Computed values

Crystal & Space group & Case & Theory & Lattice contribution to the thermal conductivity [W/m·K] & Lattice thermal conductivity κ$_{pure}$ of isotopically pure material [W/m·K] & Lattice contribution to the thermal conductivity with 100 nm grains [W/m·K] & Lattice thermal diffusivity [mm²/s] & C$_{V}$ [MJ/(m³ K)] & Anharmonic phonon line width in % of frequency (heat-capacity-weighted average) \\
\hline
CrV(PO$_{4}$)$_{2}$F$_{2}$ & P$\bar{1}$, triclinic & temperature: 300 K & r²SCAN+U & 9.5 & 9.5 & 6.8 & 4.0 & 2.37 & 1.3 \\